Simulation summary

## ZrFe4Pt (F-43m)
r2SCAN results
magnitude of the Zr spin magnetic moment with spin-orbit coupling: 0.47 μB
magnitude of the Fe spin magnetic moment with spin-orbit coupling: 2.69 μB
magnitude of the Pt spin magnetic moment with spin-orbit coupling: 0.36 μB
total spin magnetization with SOC: 9.94 μB per formula unit

## K2Ni2USe4 (No. 2)
r2SCAN results
magnitude of the Ni spin magnetic moment with spin-orbit coupling: 0.93 μB
magnitude of the U spin magnetic moment with spin-orbit coupling: 1.91 μB
total spin magnetization with SOC: 0.10 μB per formula unit

## ordered Ta1.5Nb0.5S3 (No. 182)
r2SCAN results
magnitude of the Nb spin magnetic moment with spin-orbit coupling: 1.13 μB

## Ti8CrSb2 (No. 71)
r2SCAN results
magnitude of the Cr spin magnetic moment with spin-orbit coupling: 0.49 μB

## ZnCr2SnO6 (No. 146)
r2SCAN+U results
magnitude of the Cr spin magnetic moment with spin-orbit coupling: 2.46 μB
total spin magnetization with SOC: 6.00 μB per formula unit

## Ba6AuSe2I3 (C2/m)
r2SCAN+rVV10 results
magnitude of the Au spin magnetic moment with spin-orbit coupling: 0.19 μB

## WMnIr6 (P-6m2)
r2SCAN results
magnitude of the Mn spin magnetic moment with spin-orbit coupling: 3.53 μB

## Mg2VNi3Bi3 (Cc)
r2SCAN results
magnitude of the V spin magnetic moment with spin-orbit coupling: 1.61 μB

## KGdTe2O8 (No. 63)
r2SCAN results
magnitude of the Gd spin magnetic moment with spin-orbit coupling: 6.83 μB
total spin magnetization with SOC: 6.97 μB per formula unit

## Gd2Co2I (P-6m2)
r2SCAN results
magnitude of the Gd spin magnetic moment with spin-orbit coupling: 7.26 μB
magnitude of the Co spin magnetic moment with spin-orbit coupling: 1.64 μB

## CaPbCrCl6 (No. 9)
r2SCAN+U+rVV10 results
magnitude of the Cr spin magnetic moment with spin-orbit coupling: 3.45 μB
total spin magnetization with SOC: 4.00 μB per formula unit

## Zn2FeTa2O8 (No. 15)
r2SCAN+U results
magnitude of the Fe spin magnetic moment with spin-orbit coupling: 3.44 μB

## Y2CoPt3Ge4 (No. 115)
r2SCAN results
magnitude of the Co spin magnetic moment with spin-orbit coupling: 1.46 μB

## Ra3Fe2O8 (No. 166)
r2SCAN+U results
magnitude of the Fe spin magnetic moment with spin-orbit coupling: 2.36 μB

## Na2BiSnCl8 (P2/m)
r2SCAN+rVV10 results
magnitude of the Sn spin magnetic moment with spin-orbit coupling: 0.23 μB

## CeI2Br (No. 11)
r2SCAN+U results
magnitude of the Ce spin magnetic moment with spin-orbit coupling: 1.00 μB
total spin magnetization with SOC: 0.99 μB per formula unit

## VNi3Pt6 (P21/m)
r2SCAN results
magnitude of the V spin magnetic moment with spin-orbit coupling: 1.28 μB
total spin magnetization with SOC: 2.44 μB per formula unit

## Cm2CCl2 (P-3m1)
r2SCAN+rVV10 results
Cm spin moment magnitude (with SOC): 6.40 μB
magnitude of the C spin magnetic moment with spin-orbit coupling: 0.25 μB
total spin magnetization with SOC: 13.66 μB per formula unit

## Co2HfIn (No. 225)
r2SCAN results
magnitude of the Co spin magnetic moment with spin-orbit coupling: 1.37 μB

## V2Pt3Zn (No. 123)
r2SCAN results
magnitude of the V spin magnetic moment with spin-orbit coupling: 1.42 μB

## SrIn2NpCl8 (No. 10)
r2SCAN+rVV10 results
magnitude of the Np spin magnetic moment with spin-orbit coupling: 3.39 μB
total spin magnetization with SOC: 3.02 μB per formula unit

## Na3Tl3PuBr8 (No. 166)
r2SCAN+rVV10 results
magnitude of the Pu spin magnetic moment with spin-orbit coupling: 5.18 μB

## Tl2TcBr2F4 (No. 12)
r2SCAN+rVV10 results
magnitude of the Tc spin magnetic moment with spin-orbit coupling: 1.68 μB

## TlWF6 (No. 2)
r2SCAN+U results
magnitude of the W spin magnetic moment with spin-orbit coupling: 0.43 μB
total spin magnetization with SOC: 0.96 μB per formula unit